Calculated properties

Q: What does PBEsol give for Sn4PbTe5 (space group I4/mmm)?
A: The mean atomic volume is 31.6 A^3/atom.

Task: estimate the r2SCAN result for NbPtAl (space group P-62m).
Answer: mean atomic volume 16.5 A^3/atom

Q: What does PBEsol give for Ta6VCr2Co3 (space group Immm)?
A: The mean atomic volume is 14.2 A^3/atom.

Task: estimate the r2SCAN result for InGa4P2As3 (space group R3m) (at 1 GPa).
Answer: mean atomic volume 22.5 A^3/atom